{"formula": "tetragonal Sr2MnRh3Sn4", "sg": "P-4m2, no. 115", "xc": "r2SCAN", "magnetic moment per formula unit [μB]": 0.00}
{"formula": "monoclinic Bi3ScMo2O12", "sg": "C2/c, no. 15", "xc": "r2SCAN", "total spin moment per formula unit [μB]": 0.00}